Calculated properties

formula  space group  functional  result
K1 O2 Pa1 S1  P4mm  DFT (r2SCAN)  formation enthalpy -2.87 eV/atom
C9H12BIO5  P-1  r2SCAN+rVV10  O 2p orbital occupancy per atom 4.5; centroid of the occupied O 2p PDOS (E_VBM = 0) -4.87 eV; I 5p orbital occupancy per atom 4.9; centroid of the occupied I 5p PDOS (E_VBM = 0) -1.71 eV
Ca1 H6 Ir1 K1  F-43m  DFT (r2SCAN)  electric field gradient Vzz at K 0.00 ×10²¹ V/m²; electric field gradient Vzz at Ca 0.00 ×10²¹ V/m²; electric field gradient Vzz at Ir 0.00 ×10²¹ V/m²; electric field gradient Vzz at H 1.16 ×10²¹ V/m²; EFG asymmetry parameter η at the H site 0.02; magnitude of e²qQ/h at the H site 0.080 MHz
Br4 I2 Pa1 Tl2  C2/m  r2SCAN+rVV10  total magnetic moment per atom 0.11 μ_B/atom
Ba3 In1 N1  Pm-3m  DFT (LDA)  average volume per atom 32.1 Å^3/atom
Ba1 Ga2 Se4  P1  hybrid DFT (HSE06)  formation enthalpy -1.21 eV/atom
P2 S6 Zr1  R3  r2SCAN+rVV10 shifted to the HSE06 gap  direct optical absorption onset E_onset at 1 μm⁻¹ 2.78 eV; theoretical optical absorption onset relative to Eg 0.07 eV; direct optical absorption onset E_onset at 10 μm⁻¹ 3.07 eV; coefficient of direct absorption for 589 nm light 0.00 per μm; theoretical maximum power conversion efficiency of a 0.5 μm thick solar cell from direct absorption 7.1 %
MgAg3Ga7  P3m1  DFT (r2SCAN)  average volume of magnesium atoms by Bader partitioning 6.2 Å^3; average volume of silver atoms by Bader partitioning 20.4 Å^3; average volume of gallium atoms by Bader partitioning 18.8 Å^3